Simulation summary

formula  space group  method  result
intermetallic V4Nb5  #139  DFT-PBEsol  conventional cell volume 279.5 Å³; number of formula units Z 2
thallium gallium antimonide (TlGaSb2)  #115  vdW-DF-cx  conventional cell volume 134.5 Å³; number of atoms in the cell 4
CaPdAs2O6  R3  DFT-PBEsol  conventional cell volume (hexagonal axes, 30 atoms) 449.8 Å³
FrRb2Br3  P-3m1  DFT-PBEsol  conventional cell volume (6 atoms) 258.0 Å³
calcium tin fluoride (CaSnF6)  #149  DFT-PBEsol  conventional cell volume (8 atoms) 123.2 Å³; volume per atom 15.40 Å³
Mn2OsC6As6  #162  DFT (r2SCAN)  conventional cell volume 329.9 Å³; number of formula units Z 1
ordered Cd0.5Zn0.5Te  #115  Stillinger-Weber (force field)  conventional cell volume (4 atoms) 124.2 Å³; volume per atom 31.05 Å³
hafnium zinc carbide (Hf3ZnC2)  #194  r2SCAN+rVV10  conventional cell volume 179.3 Å³; number of formula units Z 2; volume per atom 14.94 Å³
LuCrOS2  #12  DFT (r2SCAN)  conventional cell volume 306.8 Å³; number of atoms in the cell 20; volume per atom 15.34 Å³
C12H22Er2O23  #1  r2SCAN+rVV10  conventional cell volume (59 atoms) 529.8 Å³; volume per atom 8.980 Å³
ruthenium silicide (Ru2Si3)  #139  DFT (r2SCAN)  conventional cell volume 128.8 Å³; number of formula units Z 2
In2Te5  Cmc21  PET-MAD-S 1.6+D3(BJ) (machine-learned potential)  conventional cell volume (Z = 4) 967.6 Å³; volume per atom 34.56 Å³
platinum ruthenium nickel silicide (PtRuNi2Si4)  #6  DFT (LDA)  conventional cell volume 102.5 Å³; number of formula units Z 1
intermetallic MgZn2  #15  WC  conventional cell volume (12 atoms) 188.7 Å³
barium calcium titanium oxide (Ba2CaTi3O9)  #65  MACE-MPA-0+D3(BJ) (machine-learned potential)  conventional cell volume (Z = 2) 372.5 Å³
HgF2  Fm-3m  revPBE  conventional cell volume 186.7 Å³; number of formula units Z 4
NbWMo2Rh2  Imm2  SevenNet-l3i5 (machine-learned potential)  conventional cell volume 193.3 Å³; number of atoms in the cell 12
MoOF3  #14  HSEsol  conventional cell volume (20 atoms) 289.8 Å³
MgS  R3m  DFT (r2SCAN)  conventional cell volume (hexagonal axes, Z = 9) 408.4 Å³
yttrium scandium tantalum oxide (YScTa2O8)  #3  DFT (LDA)  conventional cell volume (Z = 1) 139.2 Å³
ordered Hf0.5Zr0.5Ga3  #123  DFT (r2SCAN)  conventional cell volume 135.9 Å³; number of atoms in the cell 8; volume per atom 16.99 Å³
GeMoO5  #85  r2SCAN+U+rVV10  conventional cell volume 168.1 Å³; number of atoms in the cell 14; volume per atom 12.01 Å³
vanadium tungsten niobium carbide (VWNbC3)  #44  PET-OMat-S (machine-learned potential)  conventional cell volume 124.4 Å³; number of atoms in the cell 12
intermetallic TaCu3  #194  LAK  conventional cell volume (8 atoms) 110.6 Å³
uranium nickel phosphide (UNiP2)  #129  PET-OMat-S (machine-learned potential)  conventional cell volume 126.5 Å³; number of atoms in the cell 8
Fr2MoOCl5  #107  hybrid DFT (HSE06)  conventional cell volume 598.6 Å³; number of atoms in the cell 18
intermetallic Y3Sn4  #63  DFT-PBEsol  conventional cell volume 737.7 Å³; number of atoms in the cell 28
intermetallic MnCoAl2  #63  DFT (r2SCAN)  conventional cell volume (16 atoms) 210.9 Å³
intermetallic NbPt2  #71  DFT-PBEsol  conventional cell volume 93.25 Å³; number of formula units Z 2
niobium vanadium oxide (NbVO4)  #65  PET-OMat-S (machine-learned potential)  conventional cell volume 139.5 Å³; number of formula units Z 2; volume per atom 11.62 Å³
intermetallic IrNiAg3Pt2  #8  DFT (r2SCAN)  conventional cell volume 215.7 Å³; number of atoms in the cell 14
intermetallic V4InGa  #12  hybrid DFT (HSE06)  conventional cell volume 176.3 Å³; number of formula units Z 2